Calculations on MnSn3 (P-1) with DFT-r2SCAN yield a Mn-site V_zz of -0.97 ×10²¹ V/m², a Mn-site field-gradient asymmetry parameter of 0.56, a Mn quadrupolar coupling magnitude of 7.76 MHz and a highest pure quadrupole resonance frequency of manganese of 2.21 MHz.

Calculations on F on N's site in wurtzite GaN (P63mc) with DFT-r2SCAN yield a trap level E_t − E_v (2+/0) of 2.09 eV.

Calculations on Ag2CdSiSe4 (I-42m) with r2SCAN+rVV10 and r2SCAN yield a single-crystal elastic constant C11 of 69.9 GPa, a single-crystal elastic constant C12 of 53.0 GPa, a single-crystal elastic constant C13 of 51.6 GPa, a single-crystal elastic constant C33 of 72.1 GPa, a single-crystal elastic constant C44 of 13.5 GPa and a single-crystal elastic constant C66 of 20.9 GPa.

With r2SCAN+SOC, we obtain for TaTi3C2 (Pm) (on the lattice of HfTi3C2) a calculated energy gap of 0.00 eV.

With DFT-r2SCAN, we obtain for La6RhIr2Pt (R3) a CIELAB lightness of 72, a CIELAB a* of -1, a colour coordinate b* of -2 and a C* value in CIELAB color space of 3.

Calculations on BaAg4Cu3F12 (Im-3) with r2SCAN+U yield an enthalpy of formation of -1.86 eV per atom.

With DFT-r2SCAN, we obtain for BaSrZnWO6 (F-43m) an O quadrupolar coupling magnitude of 1.58 MHz and a highest pure quadrupole resonance frequency of oxygen of 0.465 MHz.

With DFT-r2SCAN, we obtain for Mg3Au2Ga3 (Cmcm) a G of 20.0 GPa, a Young's modulus of 55.2 GPa, a Poisson's coefficient ν of 0.38, a density of 7.50 g/cm³, a bulk modulus (K) of 74.4 GPa and a universal anisotropy index A^U of 1.1.

With DFT-r2SCAN, we obtain for BiSc2TeO8 (Cmmm) a Bi-site V_zz of -41.4 ×10²¹ V/m², a Bi-site field-gradient asymmetry parameter of 0.92, a Bi quadrupolar coupling magnitude of 422 MHz, a highest pure quadrupole resonance frequency of bismuth of 65.3 MHz, a Sc-site V_zz of -2.76 ×10²¹ V/m² and a Sc-site field-gradient asymmetry parameter of 0.49.

With DFT-r2SCAN, we obtain for La3MgPt (C2/m) a shortest Mg–Mg distance of 2.89 Å and a nearest-neighbour La–Pt distance of 3.00 Å.

With r2SCAN+rVV10, we obtain for Rb2NaGaI4 (P2/m) an E_above_hull of 74 meV atom⁻¹, an E_coh of 2.72 eV per atom, a density of 3.92 g/cm³ and a SOC-corrected formation energy of -1.253 eV per atom.

With r2SCAN+SOC, we obtain for a (001) slab of LaAu4 (I4/mmm) (4.8 Å film) a surface energy γ of 0.90 J m⁻².